First-principles data

r²SCAN run on Sr2Mg6In3 (P-62m) finished: Sr 4d projected DOS at the Fermi level (states/eV per Sr atom) = 0.62, In 5s projected DOS at the Fermi level (states/eV per In atom) = 0.032, In 5p projected DOS at the Fermi level (states/eV per In atom) = 0.97
r²SCAN run on tetragonal PaCuP2 (I4/mmm) finished: Pa 6d projected DOS at the Fermi level (states/eV per Pa atom) = 0.37, Pa 5f projected DOS at the Fermi level (states/eV per Pa atom) = 1.90, Cu 3d projected DOS at the Fermi level (states/eV per Cu atom) = 0.058, P 3p projected DOS at the Fermi level (states/eV per P atom) = 0.10
r²SCAN+rVV10 run on KEu2Cd2Sb3 (Pnma) finished: Eu 5d projected DOS at the Fermi level (states/eV per Eu atom) = 0.055, Eu 4f projected DOS at the Fermi level (states/eV per Eu atom) = 0.25, Cd 4d projected DOS at the Fermi level (states/eV per Cd atom) = 0.001, Sb 5s projected DOS at the Fermi level (states/eV per Sb atom) = 0.002, Sb 5p projected DOS at the Fermi level (states/eV per Sb atom) = 0.052
r²SCAN run on hexagonal Ti6MnSb2 (P-62m) finished: Ti 3d projected DOS at the Fermi level (states/eV per Ti atom) = 0.87, Mn 3d projected DOS at the Fermi level (states/eV per Mn atom) = 0.58, Sb 5s projected DOS at the Fermi level (states/eV per Sb atom) = 0.003, Sb 5p projected DOS at the Fermi level (states/eV per Sb atom) = 0.050